{"compound": "Zr6CS3", "space_group": "P21/c", "method": "r²SCAN", "Fermi-level DOS projected onto Zr 4d orbitals (per eV per Zr atom)": 0.76, "Fermi-level DOS projected onto C 2p orbitals (per eV per C atom)": 0.082, "Fermi-level DOS projected onto S 3p orbitals (per eV per S atom)": 0.095}
{"compound": "Fe2HfSn", "space_group": "Fm-3m", "method": "r²SCAN", "C_abs/V of a small sphere in water (400–700 nm) [μm²/μm³]": 13, "C_abs/V of a small sphere in water (700–1350 nm) [μm²/μm³]": 5.4}
{"compound": "Sr2Ca2Bi2O", "space_group": "I4/mmm", "method": "r2SCAN+rVV10", "root-mean-square displacement of Sr along one axis at 0 K [Å]": 0.045, "root-mean-square displacement of Ca along one axis at 0 K [Å]": 0.051, "root-mean-square displacement of Bi along one axis at 0 K [Å]": 0.034, "root-mean-square displacement of O along one axis at 0 K [Å]": 0.066}
{"compound": "amorphous Hf–Ta–O (26.9 at.% Hf, 5.5 at.% Ta and 67.6 at.% O)", "method": "r2SCAN+rVV10", "remark": "a learned potential made the glass", "density ρ [g/cm^3]": 9.177, "tensile modulus [GPa]": 139.065, "average coordination number of the cations": 6.296, "average bond distance [Å]": 2.083, "formation energy per atom (E_form) [eV per atom]": -3.585}
{"compound": "C18H28N4O2S2Si", "space_group": "P-1", "method": "r2SCAN+rVV10", "average Bader volume of N [Å3]": 14.1, "average Bader volume of H [Å3]": 6.4, "average Bader volume of Si [Å3]": 2.6, "average Bader volume of C [Å3]": 9.4, "average Bader volume of O [Å3]": 12.8, "average Bader volume of S [Å3]": 33.8}
{"compound": "LaPt2Ge2", "space_group": "I4/mmm", "system": "using the LaFe2Ge2 cell parameters", "method": "HSE06", "frequency of the lowest Γ-point optical mode (negative values denote imaginary frequencies) [cm^-1]": 55.65}
{"compound": "RhAsSe", "space_group": "P213", "system": "at 600 K", "method": "r²SCAN", "median mean free path (MFP) of heat-conducting phonons [nm]": 32, "median group velocity vg of the heat carriers [km/s]": 2.8, "median heat-carrier lifetime [ps]": 12}
{"compound": "AgPdF4", "space_group": "P21/c", "method": "r²SCAN", "conduction-band effective mass [m₀]": 2.30}